{"formula": "uranium(V,VI) oxide", "sg": "Cmmm", "xc": "PBEsol", "unit cell volume (22 atoms) [Å³]": 328.4}